Calculations on the Ca-Cu-Rh compound Ca2CuRh3 in R-3m with PBEsol+DMFT yield an electronic heat capacity coefficient γ of 16.356 mJ/(mol K²).
With PBEsol+DMFT, we obtain for tungsten manganese gallium carbide (WMnGaC) in P-6m2 an electronic heat capacity coefficient γ of 25.112 mJ/(mol K²).
Calculations on Ti2ReSSe5 in Cm (in the Mo2ReSSe5 lattice) with PBEsol+DMFT yield an electronic heat capacity coefficient γ of 19.125 mJ/(mol K²).
With PBEsol+DMFT, we obtain for W3Ta2NbAl2 in Pm an electronic heat capacity coefficient γ of 18.392 mJ/(mol K²).
Calculations on the Ni-Pd compound Ni7Pd2 in P-31m with PBEsol+DMFT yield an electronic heat capacity coefficient γ of 219.51 mJ/(mol K²).
With PBEsol+DMFT, we obtain for HfRh2P2 in P-3m1 an electronic heat capacity coefficient γ of 5.430 mJ/(mol K²).
With PBEsol+DMFT, we obtain for chromium molybdenum boride (CrMoB2) in Amm2 an electronic heat capacity coefficient γ of 7.176 mJ/(mol K²).
Calculations on CaCo2BP in I4mm with PBEsol+DMFT yield an electronic heat capacity coefficient γ of 5.665 mJ/(mol K²).